[r2SCAN+rVV10] NiSe4 [P2/m]: density ρ = 5.66 g/cc, energy relative to competing phases = 40 meV atom⁻¹, cohesive energy = 3.31 eV/atom, Fermi-level density of states = 0.22 per eV per atom
[r2SCAN+rVV10] a-Ti0.91Al0.09O1.96 (remark: a learned potential made the glass): density ρ = 3.93 g/cc